DFT results

With r2SCAN meta-GGA, we obtain for ScPt5Sb in P4/mmm a ρ × λ (worst axis) of 59.2 ×10⁻¹⁶ Ω m². With r2SCAN meta-GGA, we obtain for Ti3Ni2RhGa3 in P-62m a ρ × λ (worst axis) of 77.1 ×10⁻¹⁶ Ω m² and a spin polarization P of the electric current of 21 %.